formula & symmetry & system & method & result \\
\hline
orthorhombic BaAg4Se3 & No. 63 & - & perturbation theory (r2SCAN) & electronic permittivity, as AMSET was given it 9.7 \\
MgAg2Au & I4/mmm & - & r²SCAN & net moment 0.00 μB/atom \\
tetragonal NbMoO4 & No. 113 & double counting: following, bands: r2scan, kelvin: 600, wavelength: 633 & r2SCAN+DMFT at 600 K with no U on the anions & solar absorptance of a 200 nm film by DMFT 76 % \\
rhombohedral CuAl4Si & No. 166 & - & PET-OMat-S (machine-learned potential) & bulk modulus 80 GPa \\
orthorhombic BaCuPuSe3 & No. 63 & - & r2SCAN+rVV10 & hole mass (along c) 0.37 m_e; hole mass (along a) 1.4 m_e \\
Ni6MnFe2Si3O16 & R3m & - & r²SCAN & density 5.27 g/cm³; energy above competing phases 30 meV/atom; cohesive energy 5.47 eV/atom \\
orthorhombic CuAg2ZnGa & No. 44 & - & r²SCAN & resistivity times mean free path along worst axis 12.0 ×10⁻¹⁶ Ω m² \\
tetragonal SrAu2CuSn & No. 119 & - & r2SCAN+SOC & density of states within about 0.2 eV of the Fermi level 0.383 states/eV per atom \\
monoclinic Mg2MnN2 & No. 12 & for T = 600 K & r²SCAN & lattice thermal conductivity (a) 6.2 W/(m K); lattice thermal conductivity (b) 6.7 W/(m K); lattice thermal conductivity (c) 4.9 W/(m K) \\
tetragonal NdOsSi3 & No. 107 & - & r²SCAN & shear modulus 68.6 GPa; Young's modulus 175 GPa; Poisson ratio 0.27; density 7.78 g/cm³; hydrostatic bulk modulus 129 GPa; universal anisotropy index 0.02 \\
tetragonal Lu4ZrAg5 & No. 123 & - & r²SCAN & density 10.18 g/cm³; mean distance to the nearest neighbour 3.035 Å; lattice constant a 3.507 Å; lattice constant c 17.65 Å; mean distance from the Lu site to its 8 nearest neighbours 3.055 Å \\
tetragonal NdPt2SiGe & No. 107 & (1,1) superlattice & r²SCAN & computed band gap 0.00 eV \\